Calculated properties

Fe$_3$C (iron carbide) [No. 167] | r2SCAN | magnetocrystalline anisotropy field from self-consistent r2SCAN calculations: 1.3 T | self-consistent r2SCAN magnetic hardness parameter: 0.57 | theoretical maximum BH product from self-consistent r2SCAN calculations: 788 kJ/m³ | r2SCAN saturation magnetization μ_0M_s: 1.99 T